Calculated properties

(CH4)8(CS2) [C2, monoclinic]; r²SCAN+rVV10; net magnetic moment per formula unit 0.00 μB
Rh2VGe [I4/mmm]; r2SCAN; net magnetic moment per formula unit 1.3 μB
NaCrSi2O6 [C2/c]; revTPSS (remark: in its own antiferromagnetic order); net magnetic moment per formula unit 0.00 μB
SrCd4Sn2 [Cmmm, orthorhombic]; r2SCAN; net magnetic moment per formula unit 0.00 μB
ThI3F [C2/m, monoclinic]; rev-vdW-DF2; net magnetic moment per formula unit 0.00 μB
FeCoRhSbAs4 [P1, triclinic]; r²SCAN+rVV10; net magnetic moment per formula unit 0.2 μB
PrAgAs2 [Pnma, orthorhombic]; r2SCAN (remark: 4f moments left out); net magnetic moment per formula unit 0.00 μB
NaSr3TaO6 [R-3c, rhombohedral]; r²SCAN+rVV10; net magnetic moment per formula unit 0.00 μB
MnCo2NiAl4 [Cmmm, orthorhombic]; PW91 (remark: another spin order may be lower); net magnetic moment per formula unit 0.69 μB
CrGe2SeS2 [Immm, orthorhombic]; LDA (remark: another spin order may be lower); net magnetic moment per formula unit 4.00 μB
ZrIBr [Pmn21]; r²SCAN+rVV10; net magnetic moment per formula unit 0.00 μB
Cu2WTe4 [P-42c]; r²SCAN+rVV10; net magnetic moment per formula unit 0.00 μB
MnFeNi4Rh2 [P4mm, tetragonal]; r2SCAN (remark: the magnetic order is undecided); net magnetic moment per formula unit 7.33 μB
KFeSn3O8 [Cm, monoclinic]; r²SCAN+U; net magnetic moment per formula unit 0.00 μB
Er2SnSb2 [P4/nmm, tetragonal]; r2SCAN (remark: 4f moments left out); net magnetic moment per formula unit 0.00 μB
NaCuHfSe3 [Pnma, orthorhombic]; r2SCAN; net magnetic moment per formula unit 0.00 μB
Si7O5(BO3)6 [P1, triclinic]; r2SCAN; net magnetic moment per formula unit 0.00 μB
Cs2GeCl2F4 [I4/mmm, tetragonal]; r²SCAN+rVV10; net magnetic moment per formula unit 0.00 μB
PtGeTe [Pca2_1, orthorhombic]; r²SCAN+rVV10; net magnetic moment per formula unit 0.00 μB
Ba2PdO3 [Immm, orthorhombic]; r²SCAN+rVV10; net magnetic moment per formula unit 0.00 μB
MnPt [P4/mmm, tetragonal]; r²SCAN+D3 (remark: in its own antiferromagnetic order); net magnetic moment per formula unit 0.00 μB
NiTiCl6 [R-3, rhombohedral]; r²SCAN+U; net magnetic moment per formula unit 0.00 μB
BaRh [Pnma]; r2SCAN; net magnetic moment per formula unit 0.00 μB
B2 YRh [Pm-3m, cubic]; r2SCAN; net magnetic moment per formula unit 0.00 μB
TlHf2N3 [P-3m1]; r²SCAN+rVV10; net magnetic moment per formula unit 0.00 μB
BaNbS2 [P2/c, monoclinic]; r2SCAN; net magnetic moment per formula unit 0.00 μB
MnV2Cl6 [Pnn2]; r²SCAN+U+rVV10; net magnetic moment per formula unit 5.00 μB
NaAg2TaTe4 [I-42m]; r²SCAN+rVV10; net magnetic moment per formula unit 0.00 μB
Hg4MnS5 [R3m, rhombohedral]; r²SCAN+rVV10; net magnetic moment per formula unit 0.00 μB
K2OsI5Br [I4mm]; PBEsol (remark: another spin order may be lower); net magnetic moment per formula unit 2.02 μB
CrAl3 [P63/mmc]; WC (remark: another spin order may be lower); net magnetic moment per formula unit 2.41 μB
Ca16Mg7MnBi16 [P1]; r²SCAN+rVV10 (remark: the magnetic order is undecided); net magnetic moment per formula unit 0.00 μB